DFT results

According to GGA-PBEsol, ZrSnSe2S2 (P-4) has a unit cell volume of 347.7 Å³, a number of atoms in the cell of 12 and a volume per atom of 28.98 Å³.

At the r2SCAN+rVV10 level, cubic CsCdCl3 (Pm-3m) shows a volume of the unit cell (Z = 1) of 142.1 Å³.

At the PET-MAD-S 1.6 (machine-learned potential) level, thortveitite (Sc2Si2O7) (C2/m) shows a cell volume V (Z = 2) of 253.4 Å³.

At the r2SCAN meta-GGA level, Rb3NpF8 (I4/mmm) shows a unit cell volume (24 atoms) of 458.9 Å³ and a volume per atom of 19.12 Å³.

At the r2SCAN+rVV10 level, LuBi2O4I (P4/mmm) shows a cell volume of 142.8 Å³ and a number of formula units Z of 1.

At the GGA-PBE level, cubic perovskite CsCdF3 (Pm-3m) shows a unit cell volume of 94.90 Å³ and a number of atoms in the cell of 5.

At the PET-OMat-S (machine-learned potential) level, Hf4Co2CuRh (P4/mmm) shows a conventional cell volume (Z = 1) of 131.6 Å³.

At the GGA-PBEsol level, intermetallic Pt2MgGa (P4/mmm) shows a volume of the conventional unit cell (4 atoms) of 60.00 Å³.

According to GGA-PBEsol, neptunium nickel silicide (NpNi2Si2) (I4/mmm) has a unit cell volume of 143.9 Å³ and a number of formula units Z of 2.

At the r2SCAN+U level, SrCu(PO4)F (P2_12_12_1) shows a conventional cell volume (32 atoms) of 384.6 Å³ and a volume per atom of 12.02 Å³.

At the r2SCAN meta-GGA level, Nb5VCN5 (P3m1) shows a volume of the unit cell of 127.2 Å³ and a number of formula units Z of 1.

At the r2SCAN+D3(BJ)+SOC level, intermetallic HfIrGa5 (P4/mmm) shows a volume of the unit cell of 116.2 Å³, a number of formula units Z of 1 and a volume per atom of 16.59 Å³.

According to r2SCAN meta-GGA, Li2Ga2GeS6 (Fdd2) has a volume of the conventional unit cell (88 atoms) of 1921 Å³.

According to r2SCAN meta-GGA, (H3O)CoBr3 (P2_1) has a cell volume V of 331.0 Å³ and a number of formula units Z of 2.

According to r2SCAN meta-GGA, LiSr2IO6 (C2/m) has a unit cell volume (20 atoms) of 248.4 Å³.

According to PET-MAD-S 1.6 (machine-learned potential), In2GaAs2Sb (P-3m1) has a volume of the conventional unit cell of 139.1 Å³ and a number of formula units Z of 1.

According to rev-vdW-DF2, intermetallic ZrRhPdAu (Pmmm) has a unit cell volume (Z = 1) of 65.70 Å³.

According to r2SCAN meta-GGA, intermetallic PaPt3 (P6_3/mmc) has a unit-cell volume (Z = 2) of 143.9 Å³.

At the r2SCAN meta-GGA level, intermetallic MnFe2Ni2 (C2/m) (remark: doubtful) shows a volume of the conventional unit cell (10 atoms) of 118.2 Å³.

At the r2SCAN meta-GGA level, Y2Bi4O8Te (P4/mmm) shows a volume of the unit cell of 290.6 Å³, a number of formula units Z of 1 and a volume per atom of 19.37 Å³.

At the HSE06 hybrid DFT level, Ag2Zn2InGa (Pm) shows a cell volume V of 109.4 Å³ and a number of formula units Z of 1.

At the HSE06 hybrid DFT level, Mg2AsN3 (Cmc2_1) shows a conventional cell volume (24 atoms) of 285.8 Å³.

According to GGA-PBEsol, strontium cadmium antimonide (Sr2CdSb2) (Cmc2_1) has a volume of the unit cell of 651.8 Å³, a number of atoms in the cell of 20 and a volume per atom of 32.59 Å³.

According to r2SCAN meta-GGA, sc As has a unit cell volume of 19.83 Å³ and a number of atoms in the cell of 1.